Simulation summary

At the r2SCAN level, Ce2CuMnS5 [#36] shows a convex hull distance ΔE_hull of 36 meV/atom, an E_coh of 4.96 eV per atom, a density of states at the Fermi level of 0.91 per eV per atom, a bare Sommerfeld coefficient of 19.35 mJ/(mol K²) and a crystal density of 5.17 g/cc.